Simulation summary

[r2SCAN meta-GGA] HfTiAs2 (R3m): E_form = -1.04 eV/atom
[r²SCAN+rVV10] Y₂C electride (R3̄m, rhombohedral), at 300 K: median velocity of phonons carrying heat along the worst-conducting direction = 3.2 km/s, τ_median of heat carriers along the axis of smallest κ = 67 ps
[r2SCAN meta-GGA] LiGdO₂ (Pnma, orthorhombic): bulk-to-shear modulus ratio = 2.09, longitudinal elastic wave velocity (vl) = 5.56 km/s, transverse elastic wave velocity vt = 3.00 km/s, average elastic wave velocity vm = 3.35 km/s, Debye temperature θD = 426 K, κ_min = 1.2 W/(m K)
[r2SCAN meta-GGA] AcCuPuO₆ (C2, monoclinic): hole effective mass along the a axis = 2.5 m_e, hole mass along the b-axis = 49 m_e
[r²SCAN+rVV10] Cs₂HgCl (Cmcm, orthorhombic): dNN(Hg–Hg) = 2.98 Å, closest Cs–Cl contact distance = 3.40 Å
[r²SCAN+rVV10 with HSE06 band edges] Ag₂CdGeTe₂Se₂ (Fmm2, orthorhombic), missing Te atom (v_Te), in the growth that favours it most (remark: further charges may be stable): defect formation energy at the valence band maximum (q = 0) = 1.45 eV
[DFT (PBEsol)] NaCuNiSe2 (Cm): E_form = -0.44 eV/atom
[HSE06+BSE] KCa2BiO5 (Immm): binding energy Eb of the lowest-energy direct exciton = 0.897 eV
[r²SCAN+rVV10] UHTeI (R3m, rhombohedral): electric field gradient Vzz at H = -0.44 ×10²¹ V/m², EFG asymmetry parameter η at the H site = 0.00, absolute value of eQV_zz/h at the hydrogen nucleus = 0.030 MHz, highest ν_NQR(H) = 0.023 MHz, electric field gradient Vzz at Te = -6.32 ×10²¹ V/m², EFG asymmetry parameter η at the Te site = 0.00
[r2SCAN meta-GGA] La₂CuZn₁₆ (R3m, rhombohedral): Re(ε) at 633 nm = -4.4, imaginary part of the dielectric constant at a wavelength of 633 nm = 31
[HISS] CdPtF6 (P-31c): calculated lowest direct band-gap energy E_dir = 5.603 eV
[r2SCAN meta-GGA] Mg₈Pd₂Pt (C2/m, monoclinic): ħω_p (intraband, unscreened) = 6.10 eV, smallest principal Drude plasma energy ħω_p = 5.41 eV, energy of the lowest plasmon mode = 12.08 eV, plasmonic FOM (−Re ε/Im ε) at 633 nm = 1.3, solar absorptance αs (opaque) = 22 %, luminous transmittance of a 10 nm thick film = 33 %